First-principles data

Compound	Space group	Theory	Result
CsBa$_2$BiO$_5$	Immm	r2SCAN	distance to the next valence band 0.03 eV
La$_2$TiN$_3$	C2/c	r2SCAN	net magnetic moment 0.00 μB per atom